Computed values

compound  symmetry  theory  remark  T_ord (mean field) [K]  energy span of the magnon dispersion [meV]
Cr2AlB2  P4/mbm, no. 127  r²SCAN  The state that began with all its spins parallel has moments of quite other sizes, and lies 4.0 meV per spin above this order in r2SCAN, which is far less than in the model. So its spins don't follow the model, and none of these values can be relied on  77  158